First-principles data

## Np3Rb4O10 [I4/mmm]
r²SCAN+U results
ωp: 0.94 eV
square root of the mean-square Fermi velocity: 2.57 ×10⁵ m/s
product of electrical resistivity ρ and carrier mean free path λ: 143 ×10⁻¹⁶ Ω m²
minimum plasma frequency: 0.00 eV
maximum plasma frequency: 1.15 eV
ρλ along the most favorable axis: 95.4 ×10⁻¹⁶ Ω m²

## CaMgPt2Ge2 [P-3m1]
r²SCAN results
ωp: 5.82 eV
square root of the mean-square Fermi velocity: 8.19 ×10⁵ m/s
product of electrical resistivity ρ and carrier mean free path λ: 12.8 ×10⁻¹⁶ Ω m²
minimum plasma frequency: 3.26 eV
maximum plasma frequency: 6.75 eV
ρλ along the most favorable axis: 9.98 ×10⁻¹⁶ Ω m²

## GaAgMg4 [C2/m]
r²SCAN results
ωp: 7.35 eV
square root of the mean-square Fermi velocity: 11.4 ×10⁵ m/s
product of electrical resistivity ρ and carrier mean free path λ: 10.9 ×10⁻¹⁶ Ω m²
minimum plasma frequency: 7.20 eV
maximum plasma frequency: 7.58 eV
ρλ along the most favorable axis: 10.3 ×10⁻¹⁶ Ω m²

## Rh4Mg8Sr [I4/mmm]
r²SCAN results
ωp: 4.36 eV
square root of the mean-square Fermi velocity: 5.55 ×10⁵ m/s
product of electrical resistivity ρ and carrier mean free path λ: 15.6 ×10⁻¹⁶ Ω m²
minimum plasma frequency: 3.42 eV
maximum plasma frequency: 4.76 eV
ρλ along the most favorable axis: 13.3 ×10⁻¹⁶ Ω m²

## Al4V2Sc [I4/mmm]
r²SCAN results
ωp: 2.82 eV
square root of the mean-square Fermi velocity: 3.74 ×10⁵ m/s
product of electrical resistivity ρ and carrier mean free path λ: 23.6 ×10⁻¹⁶ Ω m²
minimum plasma frequency: 1.93 eV
maximum plasma frequency: 3.18 eV
ρλ along the most favorable axis: 18.7 ×10⁻¹⁶ Ω m²

## GaPt6Mn5 [Immm]
r²SCAN results
ωp: 4.53 eV
square root of the mean-square Fermi velocity: 6.43 ×10⁵ m/s
product of electrical resistivity ρ and carrier mean free path λ: 16.2 ×10⁻¹⁶ Ω m²
minimum plasma frequency: 2.97 eV
maximum plasma frequency: 6.31 eV
ρλ along the most favorable axis: 9.16 ×10⁻¹⁶ Ω m²

## IrRhHf2 [Cmcm]
r²SCAN results
ωp: 3.61 eV
square root of the mean-square Fermi velocity: 5.34 ×10⁵ m/s
product of electrical resistivity ρ and carrier mean free path λ: 21.2 ×10⁻¹⁶ Ω m²
minimum plasma frequency: 1.81 eV
maximum plasma frequency: 5.13 eV
ρλ along the most favorable axis: 11.1 ×10⁻¹⁶ Ω m²

## Ga6Mg [P4/mmm]
r²SCAN results
ωp: 8.75 eV
square root of the mean-square Fermi velocity: 12.6 ×10⁵ m/s
product of electrical resistivity ρ and carrier mean free path λ: 8.48 ×10⁻¹⁶ Ω m²

## In2PdLa2 [C2/m]
r²SCAN results
ωp: 2.77 eV
square root of the mean-square Fermi velocity: 3.68 ×10⁵ m/s
product of electrical resistivity ρ and carrier mean free path λ: 25.4 ×10⁻¹⁶ Ω m²
minimum plasma frequency: 1.63 eV
maximum plasma frequency: 3.91 eV
ρλ along the most favorable axis: 14.2 ×10⁻¹⁶ Ω m²

## GaTiCu2 [Fm-3m]
r²SCAN results
ωp: 4.88 eV
square root of the mean-square Fermi velocity: 5.56 ×10⁵ m/s
product of electrical resistivity ρ and carrier mean free path λ: 11.5 ×10⁻¹⁶ Ω m²

## Fe3Te4 [R-3]
r²SCAN results
ωp: 2.31 eV
square root of the mean-square Fermi velocity: 3.45 ×10⁵ m/s
product of electrical resistivity ρ and carrier mean free path λ: 35.0 ×10⁻¹⁶ Ω m²
minimum plasma frequency: 2.15 eV
maximum plasma frequency: 2.39 eV
ρλ along the most favorable axis: 33.7 ×10⁻¹⁶ Ω m²

## Pd2Ni13 [P-1]
r²SCAN results
ωp: 4.17 eV
square root of the mean-square Fermi velocity: 2.57 ×10⁵ m/s
product of electrical resistivity ρ and carrier mean free path λ: 11.9 ×10⁻¹⁶ Ω m²
minimum plasma frequency: 4.00 eV
maximum plasma frequency: 4.45 eV
ρλ along the most favorable axis: 10.4 ×10⁻¹⁶ Ω m²